Calculated properties

1. monoclinic Ga3 Hf4 Si5 [Cm, monoclinic]: hybrid DFT (HSE06) cell volume 403.9 Å³, number of formula units Z 2, volume per atom 16.83 Å³
2. cubic Al1 Pd3 Se4 Ta1 [P-43m, cubic]: DFT (r2SCAN) conventional cell volume 191.3 Å³, number of formula units Z 1, volume per atom 21.26 Å³
3. rhombohedral C1 Se3 Zn1 [R-3c, rhombohedral]: MACE-MPA-0+D3(BJ) (machine-learned potential) volume of the conventional unit cell (hexagonal axes, Z = 6) 611.5 Å³
4. rhombohedral Cs1 La1 S2 [R-3m, rhombohedral]: r²SCAN+rVV10 unit cell volume (hexagonal axes) 387.5 Å³, number of formula units Z 3
5. LiAuTaCl6 [R3]: rev-vdW-DF2 unit cell volume (hexagonal axes) 622.3 Å³, number of atoms in the cell 27
6. orthorhombic Cu2 Mg1 O3 [Pmmn, orthorhombic]: hybrid DFT (HSE06) cell volume (12 atoms) 120.8 Å³
7. rhombohedral Al1 N5 Sc2 Y2 [R-3m, rhombohedral]: AM05 unit-cell volume (hexagonal axes, 30 atoms) 354.9 Å³
8. orthorhombic Cu3 Ni1 [Cmmm, orthorhombic]: PET-OMat-S (machine-learned potential) volume of the conventional unit cell 91.75 Å³, number of formula units Z 2
9. tetragonal Au1 S2 Tl1 [P4/mbm, tetragonal]: DFT (r2SCAN) unit-cell volume 201.5 Å³, number of formula units Z 2
10. Rb2NaAgTiSe4 [C222]: r²SCAN+D3(BJ) unit cell volume 549.1 Å³, number of formula units Z 2
11. monoclinic O4 Sn3 [P2<sub>1</sub>/c, monoclinic]: hybrid DFT (HSE06) volume of the unit cell (Z = 2) 236.2 Å³
12. orthorhombic K2 Nb1 O6 Ta1 [Imm2, orthorhombic]: DFT (r2SCAN) unit-cell volume 257.3 Å³, number of formula units Z 2
13. trigonal K1 O6 Pa1 Te1 [P-31c, trigonal]: DFT (r2SCAN) volume of the unit cell (Z = 2) 311.4 Å³
14. orthorhombic Cu3 O3 Sc1 [C222<sub>1</sub>, orthorhombic]: DFT (r2SCAN) unit cell volume (112 atoms) 1375 Å³
15. NaLaTiO4 [P4/nmm]: DFT (r2SCAN) volume of the conventional unit cell 185.1 Å³, number of atoms in the cell 14
16. monoclinic Cd1 O4 Sn2 Zn1 [Pm, monoclinic]: DFT (r2SCAN) unit-cell volume 123.7 Å³, number of formula units Z 1